Calculated properties

Ag2Al2TeSe3 (C2) by r2SCAN+rVV10 and r2SCAN → longitudinal piezoelectric e constant maximised over direction 0.27 C m⁻², maximum longitudinal piezoelectric strain constant 6.0 pC/N, largest shear piezoelectric strain coefficient 13.9 pC/N, hydrostatic charge coefficient d<sub>h</sub> (absolute value) 1.0 pC/N, maximum longitudinal piezoelectric voltage coefficient 76.7 mV m/N, max. thickness-mode k² 1.0 %
GaI<sub>3</sub>O<sub>9</sub> (P6<sub>3</sub>) by r2SCAN → longitudinal piezoelectric e constant maximised over direction 1.39 C m⁻², maximum longitudinal piezoelectric strain constant 38.0 pC/N, largest shear piezoelectric strain coefficient 39.6 pC/N, hydrostatic charge coefficient d<sub>h</sub> (absolute value) 32.4 pC/N, maximum longitudinal piezoelectric voltage coefficient 377 mV m/N, max. thickness-mode k² 40.6 %
BaPtO₃ (P6₃mc) by r2SCAN → longitudinal piezoelectric e constant maximised over direction 1.36 C m⁻², maximum longitudinal piezoelectric strain constant 15.2 pC/N, largest shear piezoelectric strain coefficient 31.6 pC/N, hydrostatic charge coefficient d<sub>h</sub> (absolute value) 15.3 pC/N, maximum longitudinal piezoelectric voltage coefficient 119 mV m/N, max. thickness-mode k² 6.7 %
KSbP2Se6 (P21) by r2SCAN+rVV10 and r2SCAN → longitudinal piezoelectric e constant maximised over direction 0.38 C m⁻², maximum longitudinal piezoelectric strain constant 19.9 pC/N, largest shear piezoelectric strain coefficient 20.5 pC/N, hydrostatic charge coefficient d<sub>h</sub> (absolute value) 16.4 pC/N, maximum longitudinal piezoelectric voltage coefficient 198 mV m/N, max. thickness-mode k² 6.5 %
Y3CuGeS7 (P63) by r2SCAN → longitudinal piezoelectric e constant maximised over direction 1.78 C m⁻², maximum longitudinal piezoelectric strain constant 66.9 pC/N, largest shear piezoelectric strain coefficient 70.5 pC/N, hydrostatic charge coefficient d<sub>h</sub> (absolute value) 20.7 pC/N, maximum longitudinal piezoelectric voltage coefficient 240 mV m/N, max. thickness-mode k² 25.3 %
LaY2ScSe6 (R3) by r2SCAN+rVV10 and r2SCAN → longitudinal piezoelectric e constant maximised over direction 0.21 C m⁻², maximum longitudinal piezoelectric strain constant 4.8 pC/N, largest shear piezoelectric strain coefficient 9.5 pC/N, hydrostatic charge coefficient d<sub>h</sub> (absolute value) 2.3 pC/N, maximum longitudinal piezoelectric voltage coefficient 30.7 mV m/N, max. thickness-mode k² 0.4 %
Zn2NF (I-42d) by r2SCAN → longitudinal piezoelectric e constant maximised over direction 0.12 C m⁻², maximum longitudinal piezoelectric strain constant 1.4 pC/N, largest shear piezoelectric strain coefficient 3.5 pC/N, hydrostatic charge coefficient d<sub>h</sub> (absolute value) 0.0 pC/N, maximum longitudinal piezoelectric voltage coefficient 10.6 mV m/N, max. thickness-mode k² 0.1 %
MnIn2GaO6 (P1) by r2SCAN+U and HSE06 → longitudinal piezoelectric e constant maximised over direction 1.96 C m⁻², maximum longitudinal piezoelectric strain constant 10.1 pC/N, largest shear piezoelectric strain coefficient 12.0 pC/N, hydrostatic charge coefficient d<sub>h</sub> (absolute value) 7.1 pC/N, maximum longitudinal piezoelectric voltage coefficient 58.6 mV m/N, max. thickness-mode k² 9.8 %
SnBF<sub>5</sub> (Cc) by r2SCAN+rVV10 and r2SCAN → longitudinal piezoelectric e constant maximised over direction 0.65 C m⁻², maximum longitudinal piezoelectric strain constant 12.5 pC/N, largest shear piezoelectric strain coefficient 27.9 pC/N, hydrostatic charge coefficient d<sub>h</sub> (absolute value) 2.6 pC/N, maximum longitudinal piezoelectric voltage coefficient 133 mV m/N, max. thickness-mode k² 3.6 %
YInWO6 (P42nm) by r2SCAN → longitudinal piezoelectric e constant maximised over direction 0.44 C m⁻², maximum longitudinal piezoelectric strain constant 2.4 pC/N, largest shear piezoelectric strain coefficient 5.1 pC/N, hydrostatic charge coefficient d<sub>h</sub> (absolute value) 2.2 pC/N, maximum longitudinal piezoelectric voltage coefficient 9.9 mV m/N, max. thickness-mode k² 0.3 %
Sn<sub>3</sub>GeSe<sub>4</sub> (Pm) by r2SCAN+rVV10 and r2SCAN → longitudinal piezoelectric e constant maximised over direction 0.41 C m⁻², maximum longitudinal piezoelectric strain constant 14.0 pC/N, largest shear piezoelectric strain coefficient 18.2 pC/N, hydrostatic charge coefficient d<sub>h</sub> (absolute value) 10.4 pC/N, maximum longitudinal piezoelectric voltage coefficient 62.9 mV m/N, max. thickness-mode k² 1.4 %
betaII-FeLi<sub>2</sub>SiO<sub>4</sub> by r2SCAN+U and HSE06 → longitudinal piezoelectric e constant maximised over direction 1.11 C m⁻², maximum longitudinal piezoelectric strain constant 11.1 pC/N, largest shear piezoelectric strain coefficient 14.2 pC/N, hydrostatic charge coefficient d<sub>h</sub> (absolute value) 2.3 pC/N, maximum longitudinal piezoelectric voltage coefficient 134 mV m/N, max. thickness-mode k² 11.2 %
Li4TaNb3O12 (R3) by r2SCAN → longitudinal piezoelectric e constant maximised over direction 4.77 C m⁻², maximum longitudinal piezoelectric strain constant 36.7 pC/N, largest shear piezoelectric strain coefficient 73.2 pC/N, hydrostatic charge coefficient d<sub>h</sub> (absolute value) 6.2 pC/N, maximum longitudinal piezoelectric voltage coefficient 66.9 mV m/N, max. thickness-mode k² 26.1 %
BaPt2S3 (P41212) by r2SCAN → longitudinal piezoelectric e constant maximised over direction 0.00 C m⁻², maximum longitudinal piezoelectric strain constant 0.0 pC/N, largest shear piezoelectric strain coefficient 0.1 pC/N, hydrostatic charge coefficient d<sub>h</sub> (absolute value) 0.0 pC/N, maximum longitudinal piezoelectric voltage coefficient 0.0 mV m/N, max. thickness-mode k² 0.0 %
NpO<sub>5</sub>I (Pna2<sub>1</sub>) by r2SCAN and HSE06 → longitudinal piezoelectric e constant maximised over direction 0.85 C m⁻², maximum longitudinal piezoelectric strain constant 22.3 pC/N, largest shear piezoelectric strain coefficient 29.9 pC/N, maximum longitudinal piezoelectric voltage coefficient 268 mV m/N, max. thickness-mode k² 15.9 %, maximum squared thickness-shear coupling factor 16.1 %
Ag2SnTeS2 (Imm2) by r2SCAN+rVV10 and r2SCAN → longitudinal piezoelectric e constant maximised over direction 0.39 C m⁻², maximum longitudinal piezoelectric strain constant 9.6 pC/N, largest shear piezoelectric strain coefficient 15.6 pC/N, hydrostatic charge coefficient d<sub>h</sub> (absolute value) 2.8 pC/N, maximum longitudinal piezoelectric voltage coefficient 90.2 mV m/N, max. thickness-mode k² 2.0 %